Fe3Co (space group Pmma)
functional: r2SCAN+SOC
magnetic anisotropy constant: 0.27 MJ/m³
magnetic anisotropy energy: 0.019 meV per magnetic atom
magnetic anisotropy field: 0.27 T
magnetic hardness parameter: 0.23
bound on the energy product: 479 kJ/m³
spin magnetisation: 2.49 T
experiment: Fe3Co (phase not stated): saturation magnetisation 2.504 T (298 K)

CuPd2In3 (space group P-3m1)
functional: SevenNet-0 (machine-learned potential)
lowest optical phonon at the zone centre (negative if imaginary): 38.82 cm⁻¹